Computed values

crystal & symmetry & system & method & remark & magnetic moment per atom [μB per atom] & observed \\
\hline
BiSe & C2/m, no. 12 & - & HSE06+D3 & - & 0.00 & - \\
Rb2Sc2NpTe6 & C2/m, no. 12 & - & r²SCAN+rVV10 & - & 0.00 & - \\
Fe4Mo3O14 & I-42m, no. 121 & - & r²SCANh & the magnetic order is undecided & 0.00 & - \\
Sr2Y4Cu2Fe2O13 & C2/c, no. 15 & - & r²SCAN+U & - & 0.00 & - \\
FeF3 & P6/mmm, no. 191 & - & r²SCAN+U & - & 0.00 & - \\
Al4GeTe & P4/nmm & - & r²SCAN+rVV10 & - & 0.00 & - \\
double perovskite La2MgIrO6 & - & - & r2SCAN & - & 0.00 & - \\
Be6SiC4 & P-4m2, no. 115 & - & r2SCAN & - & 0.00 & - \\
Mo5O14 & P-1, no. 2 & - & r²SCAN+U & - & 0.00 & - \\
MnCo2Ge & Fm-3m & -1.5% biaxial strain in the (001) plane & r²SCAN+rVV10 & - & 1.25 & unstrained MnCo2Ge (Fm-3m): saturation moment per atom 1.33 μB (bulk) \\
Tl2GeAs2S6 & P-3, no. 147 & - & r²SCAN+rVV10 & - & 0.00 & - \\
CeBiNSe2 & P4/nmm, no. 129 & - & r2SCAN & - & 0.00 & - \\